Within DFT-r2SCAN, potassium metathioborate (KBS2) (space group R-3c, rhombohedral) is found to have a potassium 3p occupation number per atom of 6.0, an occupied K 3p band centre relative to the VBM of -12.97 eV, a boron 2p occupation number per atom of 2.3, a sulfur 3p occupation number per atom of 4.6 and an occupied S 3p band centre relative to the VBM of -2.35 eV.
La4SnSbS2 (space group P2/m, monoclinic) was studied in r²SCAN+rVV10, where its sulfur 3p occupation number per atom equals 4.6 and its occupied S 3p band centre relative to EF equals -4.28 eV.
Within DFT-r2SCAN, V2Ni8Ge (space group C2/m, monoclinic) is found to have a vanadium 3d occupation number per atom of 3.9, an occupied V 3d band centre relative to EF of -2.60 eV, a nickel 3d occupation number per atom of 8.8, an occupied Ni 3d band centre relative to EF of -2.26 eV, a germanium 4s occupation number per atom of 1.5 and an occupied Ge 4s band centre relative to EF of -9.93 eV.
C6H6N4O2 (space group P-1) was studied in r²SCAN+rVV10, where its nitrogen 2p occupation number per atom equals 3.7 and its occupied N 2p band centre relative to the VBM equals -4.48 eV.
Within DFT-r2SCAN, Mg3Si2 (space group C2/c, monoclinic) is found to have a silicon 3p occupation number per atom of 4.0 and an occupied Si 3p band centre relative to EF of -3.18 eV.
Within DFT-r2SCAN, TlCdGaF6 (space group Imma, orthorhombic) is found to have a thallium 6s occupation number per atom of 1.9, an occupied Tl 6s band centre relative to the VBM of -1.28 eV, a thallium 6p occupation number per atom of 0.3, an occupied Tl 6p band centre relative to the VBM of -2.36 eV, a cadmium 4d occupation number per atom of 10 and an occupied Cd 4d band centre relative to the VBM of -5.40 eV.
Na5Ca2Al(PO4)4 (space group Cc, monoclinic) was studied in DFT-r2SCAN, where its aluminum 3p occupation number per atom equals 0.7, its occupied Al 3p band centre relative to the VBM equals -4.85 eV, its phosphorus 3p occupation number per atom equals 1.1, its occupied P 3p band centre relative to the VBM equals -4.71 eV, its oxygen 2p occupation number per atom equals 5.1 and its occupied O 2p band centre relative to the VBM equals -2.48 eV.
C10H14CoN8O2 (space group C2/m) was studied in r²SCAN+rVV10, where its nitrogen 2p occupation number per atom equals 3.3, its occupied N 2p band centre relative to the VBM equals -4.64 eV, its hydrogen 1s occupation number per atom equals 0.6 and its occupied H 1s band centre relative to the VBM equals -6.41 eV.
AgMnIO6 (space group P312) was studied in DFT-r2SCAN, where its oxygen 2p occupation number per atom equals 4.8 and its occupied O 2p band centre relative to the VBM equals -4.04 eV.
Within r²SCAN+rVV10, RbLiLaBr5 (space group C2/c, monoclinic) is found to have a rubidium 4p occupation number per atom of 6.0, an occupied Rb 4p band centre relative to the VBM of -8.77 eV, a lanthanum 5d occupation number per atom of 1.6, a lanthanum 4f occupation number per atom of 0.2, an occupied La 4f band centre relative to the VBM of -0.59 eV and a bromine 4p occupation number per atom of 5.5.
Within r²SCAN+U, SrCu2(SeO3)2Cl2 (space group P21, monoclinic) is found to have an oxygen 2p occupation number per atom of 5.0 and an occupied O 2p band centre relative to the VBM of -2.91 eV.
Within DFT-r2SCAN, ZnGaSn2 (space group R3m, rhombohedral) is found to have a zinc 3d occupation number per atom of 10, an occupied Zn 3d band centre relative to EF of -7.72 eV, a gallium 4s occupation number per atom of 1.3, an occupied Ga 4s band centre relative to EF of -5.95 eV, a gallium 4p occupation number per atom of 2.0 and an occupied Ga 4p band centre relative to EF of -3.99 eV.
Within DFT-r2SCAN, La4Zn2GaAl (space group R-3m) is found to have a lanthanum 5d occupation number per atom of 2.4, an occupied La 5d band centre relative to EF of -1.66 eV, a lanthanum 4f occupation number per atom of 0.2, an occupied La 4f band centre relative to EF of -0.91 eV, a zinc 3d occupation number per atom of 9.9 and an occupied Zn 3d band centre relative to EF of -7.23 eV.
Within r²SCAN+U, Ba2CoReO6 (space group Fm-3m, cubic) is found to have an oxygen 2p occupation number per atom of 5.0 and an occupied O 2p band centre relative to the VBM of -4.50 eV.
Within DFT-r2SCAN, Ga2SiF6 (space group Fm-3m, cubic) is found to have a gallium 4s occupation number per atom of 1.9, an occupied Ga 4s band centre relative to the VBM of -1.15 eV, a gallium 4p occupation number per atom of 0.4, an occupied Ga 4p band centre relative to the VBM of -3.72 eV, a silicon 3p occupation number per atom of 0.7 and an occupied Si 3p band centre relative to the VBM of -5.62 eV.
Within DFT-r2SCAN, ScZr3 (space group Pmmn, orthorhombic) is found to have a scandium 3d occupation number per atom of 1.8, an occupied Sc 3d band centre relative to EF of -1.17 eV, a zirconium 4d occupation number per atom of 3.1 and an occupied Zr 4d band centre relative to EF of -1.26 eV.
Within DFT-r2SCAN, NaIr4P12 (space group Im-3, cubic) is found to have an iridium 5d occupation number per atom of 7.7, an occupied Ir 5d band centre relative to EF of -4.95 eV, a phosphorus 3p occupation number per atom of 3.4 and an occupied P 3p band centre relative to EF of -5.80 eV.
Sr2PdCuAs4 (space group Amm2, orthorhombic) was studied in DFT-r2SCAN, where its arsenic 4p occupation number per atom equals 3.9 and its occupied As 4p band centre relative to EF equals -3.27 eV.
Ni6AlAs (space group P4/mmm) was studied in DFT-r2SCAN, where its arsenic 4p occupation number per atom equals 3.6 and its occupied As 4p band centre relative to EF equals -5.83 eV.
Within DFT-r2SCAN, HfAuGa (space group P-6m2) is found to have a hafnium 5d occupation number per atom of 3.0, an occupied Hf 5d band centre relative to EF of -2.85 eV, a gold 5d occupation number per atom of 9.4, an occupied Au 5d band centre relative to EF of -5.88 eV, a gallium 4s occupation number per atom of 1.2 and an occupied Ga 4s band centre relative to EF of -7.48 eV.
Within DFT-r2SCAN, V12NiSi3 (space group Pmmm, orthorhombic) is found to have a vanadium 3d occupation number per atom of 4.0, an occupied V 3d band centre relative to EF of -1.69 eV, a nickel 3d occupation number per atom of 8.7, an occupied Ni 3d band centre relative to EF of -2.83 eV, a silicon 3p occupation number per atom of 3.2 and an occupied Si 3p band centre relative to EF of -3.67 eV.
Ba4TiAs4 (space group P42/nmc, tetragonal) was studied in r²SCAN+rVV10, where its barium 5p occupation number per atom equals 6.0, its occupied Ba 5p band centre relative to the VBM equals -13.25 eV, its titanium 3d occupation number per atom equals 2.8, its occupied Ti 3d band centre relative to the VBM equals -1.57 eV, its arsenic 4s occupation number per atom equals 1.8 and its occupied As 4s band centre relative to the VBM equals -9.36 eV.
Tl2USnTe4 (space group P2/m, monoclinic) was studied in r²SCAN+rVV10, where its thallium 6s occupation number per atom equals 1.9, its occupied Tl 6s band centre relative to the VBM equals -5.07 eV, its thallium 6p occupation number per atom equals 1.1, its uranium 6d occupation number per atom equals 2.4, its uranium 5f occupation number per atom equals 2.9 and its occupied U 5f band centre relative to the VBM equals -0.91 eV.
Within DFT-r2SCAN, La5In2Si (space group Pbam, orthorhombic) is found to have an indium 5p occupation number per atom of 2.1, an occupied In 5p band centre relative to EF of -1.16 eV, a silicon 3p occupation number per atom of 2.8 and an occupied Si 3p band centre relative to EF of -1.96 eV.
cobalt chromate (CoCrO4) (space group Cmcm, orthorhombic) was studied in r²SCAN+U, where its cobalt 3d occupation number per atom equals 7.1, its occupied Co 3d band centre relative to the VBM equals -2.69 eV, its chromium 3d occupation number per atom equals 3.9, its occupied Cr 3d band centre relative to the VBM equals -4.54 eV, its oxygen 2p occupation number per atom equals 4.8 and its occupied O 2p band centre relative to the VBM equals -3.33 eV.
Within r²SCAN+rVV10, Eu3O(OH)4 (space group P-3m1) is found to have a hydrogen 1s occupation number per atom of 0.3 and an occupied H 1s band centre relative to EF of -9.40 eV.
Within DFT-r2SCAN, Y3Rh4Ge4 (space group Immm, orthorhombic) is found to have an yttrium 4d occupation number per atom of 1.9, an occupied Y 4d band centre relative to EF of -2.60 eV, a rhodium 4d occupation number per atom of 8.4, an occupied Rh 4d band centre relative to EF of -2.71 eV, a germanium 4s occupation number per atom of 1.3 and an occupied Ge 4s band centre relative to EF of -9.32 eV.
Within DFT-r2SCAN, CoIrAs6 (space group C2/m, monoclinic) is found to have an arsenic 4p occupation number per atom of 3.3 and an occupied As 4p band centre relative to EF of -4.23 eV.
Within DFT-r2SCAN, TlC4O2F2 (space group P-1, triclinic) is found to have a thallium 6s occupation number per atom of 1.9, an occupied Tl 6s band centre relative to the VBM of -2.52 eV, a thallium 6p occupation number per atom of 0.5, an occupied Tl 6p band centre relative to the VBM of -3.65 eV, a carbon 2p occupation number per atom of 2.2 and an occupied C 2p band centre relative to the VBM of -5.60 eV.
SrCuInSe3 (space group P21/m) was studied in r²SCAN+rVV10, where its copper 3d occupation number per atom equals 9.8, its occupied Cu 3d band centre relative to the VBM equals -2.14 eV, its indium 5s occupation number per atom equals 1.0, its occupied In 5s band centre relative to the VBM equals -6.70 eV, its indium 5p occupation number per atom equals 1.6 and its selenium 4p occupation number per atom equals 4.9.
Within DFT-r2SCAN, Ti10BSb6 (space group P-31m, trigonal) is found to have a titanium 3d occupation number per atom of 3.1, an occupied Ti 3d band centre relative to EF of -1.75 eV, a boron 2p occupation number per atom of 2.7, an occupied B 2p band centre relative to EF of -2.43 eV, an antimony 5s occupation number per atom of 1.5 and an occupied Sb 5s band centre relative to EF of -10.63 eV.
Within DFT-r2SCAN, Nb3Ga2N (space group P4132) is found to have a niobium 4d occupation number per atom of 4.0, an occupied Nb 4d band centre relative to EF of -2.91 eV, a gallium 4s occupation number per atom of 0.9, an occupied Ga 4s band centre relative to EF of -7.96 eV, a gallium 4p occupation number per atom of 2.2 and an occupied Ga 4p band centre relative to EF of -3.91 eV.